Sr2SnC3 (C2/m) | PET-OMat, harmonic, on a structure that the potential relaxed and DFT didn't | ratio of the lowest phonon gap's upper edge to its lower (1 if there is no gap) by a learned potential 1 | zero-point energy by a learned potential 85.8 meV per atom | vibrational entropy at 298 K by a learned potential 165.6 J/(mol K)
SrGa2Br6 (P42/m) | a learned potential, harmonic, on a structure that the potential relaxed and DFT didn't | ratio of the lowest phonon gap's upper edge to its lower (1 if there is no gap) by a learned potential 1.08 | zero-point energy by a learned potential 22.3 meV per atom | vibrational entropy at 298 K by a learned potential 417.6 J/(mol K)
SrTa3Au (Pmma) | PET-MAD, harmonic, on a structure that the potential relaxed and DFT didn't | ratio of the lowest phonon gap's upper edge to its lower (1 if there is no gap) by a learned potential 1 | zero-point energy by a learned potential 18.1 meV per atom | vibrational entropy at 298 K by a learned potential 229.0 J/(mol K)
Mg3B2N4 (Ccce) | PET-MAD, harmonic, on a structure that the potential relaxed and DFT didn't | ratio of the lowest phonon gap's upper edge to its lower (1 if there is no gap) by a learned potential 1.11 | zero-point energy by a learned potential 97.4 meV per atom | vibrational entropy at 298 K by a learned potential 133.2 J/(mol K)
Y2Mg4C3Se (P-3m1), at: M | PET-MAD, harmonic, on a structure that the potential relaxed and DFT didn't | ratio of the lowest phonon gap's upper edge to its lower (1 if there is no gap) by a learned potential 1.09 | zero-point energy by a learned potential 55.4 meV per atom | vibrational entropy at 298 K by a learned potential 216 J/(mol K) | lowest phonon at M (negative if imaginary) by a learned potential 97 cm⁻¹
Ba3Pt7B2 (R-3m) | a learned potential, harmonic, on a structure that the potential relaxed and DFT didn't | ratio of the lowest phonon gap's upper edge to its lower (1 if there is no gap) by a learned potential 2.22 | zero-point energy by a learned potential 31.2 meV per atom | vibrational entropy at 298 K by a learned potential 446 J/(mol K)
MgPtMoO6 (P-1) | PET-MAD, harmonic, on a structure that the potential relaxed and DFT didn't | ratio of the lowest phonon gap's upper edge to its lower (1 if there is no gap) by a learned potential 1.03 | zero-point energy by a learned potential 74.6 meV per atom | vibrational entropy at 298 K by a learned potential 152.1 J/(mol K)
V3Ru5CuGe (R3m), element: Ge | a learned potential, harmonic, on a structure that the potential relaxed and DFT didn't | ratio of the lowest phonon gap's upper edge to its lower (1 if there is no gap) by a learned potential 1 | zero-point energy by a learned potential 37.5 meV per atom | vibrational entropy at 298 K by a learned potential 279 J/(mol K) | mean frequency of Ge's vibrations by a learned potential 201 cm⁻¹ | root-mean-square displacement of Ge along one axis at 298 K by a learned potential 0.061 Å